Computed values

Formula	Space group	Method	Result
NpSc3Rb3S8	#166	r2SCAN+rVV10	enthalpy of formation -1.98 eV/atom
VTi7N8	#225	DFT-r2SCAN	site-averaged V spin moment (incl. induced contributions) 1.18 μ_B